Computed values

Within r²SCAN, La2RhGa3 (No. 69) is found to have an average volume per atom of 23 Å3/atom.
Within r²SCAN, Sn4SSeTe2 (R-3m) (at 1.5 GPa) is found to have a lowest Γ-point phonon frequency excluding acoustic modes (imaginary reported as negative) of -48.31 cm-1.
CsBaHg4 (No. 191) was studied in r²SCAN, where its ε2 at 3 eV excluding the intraband (Drude) term equals 8.4 and its ε2 at 5 eV excluding the intraband (Drude) term equals 2.1.
LaAu3Si2 (No. 12) was studied in r²SCAN, where its Bader partial charge averaged over La sites equals 1.64 e, its Bader partial charge averaged over Au sites equals -0.74 e and its Bader partial charge averaged over Si sites equals 0.29 e.
Ti3V2W(PO4)6 (No. 146) was studied in r2SCAN+U, where its 3d-projected electron count per Ti site in the occupied bands equals 2.0, its DOS-weighted average of E − E_VBM over occupied Ti 3d states equals -5.48 eV, its 3d-projected electron count per V site in the occupied bands equals 3.4, its DOS-weighted average of E − E_VBM over occupied V 3d states equals -1.02 eV, its 5d-projected electron count per W site in the occupied bands equals 3.9 and its DOS-weighted average of E − E_VBM over occupied W 5d states equals -2.99 eV.
Within HSE06, Cs2NaCoO4 (No. 11) is found to have a theoretical energy gap of 2.9 eV.
Interstitial O in Nb2P4O15 (P21) (in the growth that favours it most) was studied in r2SCAN with HSE06 band edges (remark: further charges may be stable), where its E_form at the VBM (q = +4) equals -2.22 eV, its E_form at the VBM (q = +3) equals -2.59 eV, its E_form at the VBM (q = +2) equals -1.43 eV, its E_form at the VBM (q = +1) equals -0.47 eV, its E_form at the VBM (q = 0) equals 1.77 eV and its E_form at the VBM (q = -2) equals 8.56 eV.
A random alloy of Mo0.233Mn0.767B (Cmcm) was studied in r²SCAN, where its heat of mixing equals 35.1 meV atom⁻¹, its interaction parameter of mixing Ω_mix equals 0.392 eV per shared site, its net spin moment ms equals 0.91 μB/atom, its D_calc equals 6.93 g/cm^3 and its departure of the cell volume from Vegard's law (positive if larger) equals 2.8 %.
A zirconium-for-yttrium substitution in YF3 (No. 176) was studied in r2SCAN with HSE06 band edges, where its PL FWHM (300 K, hole capture, initial charge 0) equals 0.82 eV.
Within mBEEF, ZrVPt4Ga2 (No. 164) (superlattice period 2 + 2) (remark: doubtful: it includes the strain energy of another functional's geometry) is found to have a formation energy from the elements of -0.9 eV per atom.
MgCdSeS (No. 156) was studied in r2SCAN+rVV10, where its band-gap shift per unit pressure equals 43.6 meV/GPa, its theoretical ∂Eg/∂(ln V) equals -2.43 eV, its theoretical derivative of the smallest direct gap with respect to ln V equals -2.43 eV and its bulk modulus equals 55.8 GPa.
Within r2SCAN+rVV10, Cu2HfTe3 (No. 11) is found to have a theoretical Eg^dir of 0.14 eV and a theoretical band gap with SOC of 0.08 eV.
Holes in ZnIn2TeSe3 (P1) was studied in r2SCAN + spin-orbit coupling, where its Seebeck coefficient (1e+18 cm⁻³ doping, 300 K) equals 417 uV/K, its Seebeck coefficient (1e+19 cm⁻³ doping, 300 K) equals 231 uV/K, its Seebeck coefficient (1e+20 cm⁻³ doping, 300 K) equals 97 uV/K and its Seebeck coefficient (1e+21 cm⁻³ doping, 300 K) equals 43 uV/K.
Mn on Zn's site in Zn4P6N12S (I-43m) was studied in r2SCAN with HSE06 band edges, where its unpaired electron number in the q = +2 state equals 3, its unpaired electron number in the q = +1 state equals 4, its unpaired electron number in the q = 0 state equals 5 and its unpaired electron number in the q = -1 state equals 4.
Ti2Mn2Sn (No. 65) was studied in r²SCAN, where its TC equals 905 K, its molecular-field ordering temperature equals 1150 K, its paramagnetic Curie temperature θp equals 1150 K and its spin-wave bandwidth equals 449 meV.
As substituting for S in AgCu2GaS4 (I-42m) (1 in 16) was studied in PBEsol, where its DOS within ~0.4 eV of EF equals 0.554 states/eV per atom.
Within PET-MAD-S 1.6 (machine-learned potential), Ca2PtPdPb4 (No. 38) (remark: doubtful: it relaxed to a cell whose proportions differ from the given one's by over 8%; without LO-TO splitting) is found to have an ω_max(Γ) of 148 cm-1.
Na2UBr6 (No. 164) was studied in r2SCAN+U, where its nearest-neighbour bond length d(U–Br) equals 2.79 Å and its nearest-neighbour bond length d(Na–Br) equals 2.95 Å.
Within r²SCAN, Au5In6 (No. 12) is found to have a nearest-neighbour bond length d(Au–In) of 2.78 Å.
Y2Pd2Pt4B (No. 139) was studied in r²SCAN, where its average Bader volume per Y atom equals 13.0 Å³, its average Bader volume per Pd atom equals 17.2 Å³, its average Bader volume per Pt atom equals 20.0 Å³ and its average Bader volume per B atom equals 5.9 Å³.
Within r²SCAN, Na2LiMgH5 (No. 36) is found to have a m*_DOS (electrons) of 2.6 m₀, a conduction band effective density of states Nc at 300 K of 1.1e+20 per cm³, an energy distance from the lowest conduction band to the next of 0.44 eV, a hole effective mass of 1.6 m₀, a hole DOS mass mdh of 2.8 m₀ and a Nv at 300 K of 1.2e+20 per cm³.
MnFeCo2 (No. 123) was studied in r²SCAN, where its formation energy from the elements equals -0.2 eV per atom.
Within r²SCAN, a (10-14) slab of LuGa(BO3)2 (No. 148) is found to have a γ_surf of 0.9 J/m2.
La2Pd2SbAs (P-6m2) was studied in r²SCAN, where its N_4p(EF) of As in states/(eV·As atom) equals 0.060.